Calculated properties

| formula | space group | method | remark | highest zone-center phonon [cm-1] |
|---|---|---|---|---|
| rock-salt YAs | Fm-3m | r²SCAN | without LO-TO splitting | 176 |
| Tl₂HfF₆ | Fm-3m | r²SCAN | without LO-TO splitting | 588 |